DFT results

When Li<sub>4</sub>NI [#57] is calculated with r2SCAN shifted to the HSE06 gap, the long-wavelength refractive index is 2.01, the high-frequency dielectric constant ε<sub>∞</sub> is 4.06, the 589 nm refractive index is 2.13, the Δn (long-wavelength limit) is 0.023, the birefringence value (Δn) at λ = 589 nm is 0.029 and the V<sub>d</sub> is 11.

We ran r2SCAN meta-GGA on V2RuGe [Ama2] and found that its Ge 4p PDOS per atom integrated over occupied states is 3.1 and its occupied Ge 4p band centre relative to E<sub>F</sub> is -4.46 eV.

When Ir<sub>Cu</sub> in Cu3Au-type PdCu<sub>3</sub> (sublattice concentration 1/24) is calculated with HSE12s, the DOS near E<sub>F</sub> (about ±0.4 eV) is 0.272 states/eV per atom.

We ran r2SCAN meta-GGA on AgMnIn<sub>4</sub>S<sub>8</sub> [#160] (remark: may be too low, without LO-TO splitting) and found that its highest phonon frequency ω<sub>max</sub> is 357 cm^-1.

When Sc4AuAg2Cd [R-3m] (+3% uniaxial strain along [0001], other dimensions held) is calculated with r2SCAN meta-GGA, the DOS near E<sub>F</sub> (about ±0.2 eV) is 0.739 states/eV per atom, the ΔE vs. the undeformed cell is 8.727 meV per atom and the uniaxial stress (+ tensile, − compressive) is 4.330 GPa.

When Ni<sub>2</sub>AuIn<sub>3</sub> [#65] is calculated with r2SCAN meta-GGA, the average volume per atom is 18.7 Å3/atom.

We ran r2SCAN meta-GGA on Hf<sub>2</sub>ZrRh<sub>4</sub>Si<sub>4</sub> [#71] and found that its plasma energy is 3.40 eV, its rms band velocity at the Fermi level is 3.77 ×10⁵ m/s, its electrical resistivity times electron MFP is 18.0 ×10⁻¹⁶ Ω m², its smallest principal plasma frequency is 2.43 eV, its maximum plasma frequency is 4.34 eV and its ρ<sub>0λ</sub> along the best axis is 11.6 ×10⁻¹⁶ Ω m².

When Ba<sub>2</sub>Sr<sub>4</sub>As<sub>3</sub>O<sub>2</sub> [#139] is calculated with r2SCAN+rVV10, the ε″ (interband, 0.5 eV) is 14, the ε″ (interband, 0.75 eV) is 4.0, the ε″ (interband, 1 eV) is 5.1, the ε″ (interband, 1.25 eV) is 3.4, the ε″ (interband, 1.5 eV) is 0.24 and the ε″ (interband, 2 eV) is 1.1.

We ran DFT (PBEsol) on Ti<sub>2</sub>CuAl<sub>2</sub> [#107] (under biaxial strain of -2% in the (001) plane) and found that its average volume per atom is 14.5 Å3/atom.

We ran r2SCAN+rVV10 on C<sub>8</sub>H<sub>9</sub>NS [#14] and found that its S 3p PDOS per atom integrated over occupied states is 4.4 and its centroid of the occupied S 3p PDOS (E<sub>VBM</sub> = 0) is -1.30 eV.

We ran r2SCAN+U on LiTl<sub>3</sub>V<sub>2</sub>Cl<sub>9</sub> [#12] and found that its formation energy relative to the convex hull is 27 meV per atom, its volumetric mass density is 4.77 g/cm3 and its formation energy per atom including spin-orbit coupling is -1.428 eV atom⁻¹.

We ran r2SCAN with HSE06 band edges on Cl<sub>O</sub> in Lu<sub>3</sub>ScO<sub>6</sub> [#148] (18f position, fractional coordinates 0.03, 0.21, 0.4, synthesis conditions most favouring the defect) and found that its ΔH<sub>f</sub> (E<sub>F</sub> = E<sub>VBM</sub> + E<sub>g</sub>/2) is 0.08 eV.